First-principles data

Within r2SCAN, LaPt in Cmcm is found to have a superconducting temperature at other mu star (0.10) of 0.68 K and a superconducting temperature at other mu star (0.16) of 0.15 K.

LaIn3 in Pm-3m was studied in r2SCAN, where its superconducting temperature at other mu star (0.10) equals 2.1 K and its superconducting temperature at other mu star (0.16) equals 0.82 K.

ZrMoN in P4/nmm was studied in r2SCAN, where its superconducting temperature at other mu star (0.10) equals 2.9 K and its superconducting temperature at other mu star (0.16) equals 0.75 K.

Within r2SCAN, 1T-palladium ditelluride is found to have a superconducting temperature at other mu star (0.10) of 1.9 K and a superconducting temperature at other mu star (0.16) of 0.71 K.

Pt5PbSi in P4/mmm was studied in r2SCAN, where its superconducting temperature at other mu star (0.10) equals 0.00 K and its superconducting temperature at other mu star (0.16) equals 0.00 K.